We ran r2SCAN+rVV10 on Sr6Pb2O in P2_1/c and found that its cell volume V (Z = 2) is 589.3 Å³.
We ran DFT (r2SCAN) on Lu3Au3Sb4 in R3m and found that its cell volume (hexagonal axes, Z = 3) is 768.6 Å³.
We ran r2SCAN+rVV10 on Li2MgSnS4 in Pmn2_1 and found that its unit-cell volume is 350.7 Å³ and its number of formula units Z is 2.
We ran DFT (r2SCAN) on Sr4AuAsS2 in I4/mmm and found that its unit cell volume (16 atoms) is 477.6 Å³.
We ran DFT (PBEsol) on ordered Pb2GeS1.5Se1.5 in C2/m and found that its cell volume V is 596.4 Å³, its number of atoms in the cell is 24 and its volume per atom is 24.85 Å³.
We ran EAM (force field) on CoNi2Pd in Cmmm and found that its unit cell volume (8 atoms) is 96.97 Å³.
When BaMn2P2 in I4/mmm is calculated with BLYP, the unit cell volume (10 atoms) is 215.4 Å³.
We ran r2SCAN+U on BaCo(TeO3)2 in P2_1 and found that its volume of the conventional unit cell (20 atoms) is 331.4 Å³ and its volume per atom is 16.57 Å³.